Crystal, Symmetry, Functional, Result
ordered Si1.5Ge1.5N4, #6, MACE-MPA-0+D3(BJ) (machine-learned potential), volume of the unit cell (14 atoms) 159.5 Å³
barium disilicide, #212, HISS, volume of the unit cell (Z = 4) 300.7 Å³
corundum-type V2O3, R-3c, r²SCAN, "volume of the unit cell (hexagonal axes, Z = 6) 301.7 Å³; volume per atom 10.06 Å³"
ZrGe3Si2N8, #6, GGA-PBE, volume of the unit cell (Z = 1) 178.4 Å³
CaPdSi, P21/c, HSE12s, volume of the unit cell 235.3 Å³; number of formula units Z 4
ScTiAg4Al2, #123, PET-OMat-S (machine-learned potential), volume of the unit cell 138.6 Å³; number of formula units Z 1
RaTiO3, Pm-3m, r2SCAN+rVV10, volume of the unit cell (5 atoms) 65.85 Å³
Ca2STe, #166, PET-OMAD-S (machine-learned potential), volume of the unit cell (hexagonal axes) 317.1 Å³; number of formula units Z 3